First-principles data

1. rhombohedral LaScO<sub>3</sub> (lanthanum scandium oxide) [R3c]: r²SCAN conventional cell volume (hexagonal axes, Z = 6) 400.2 Å³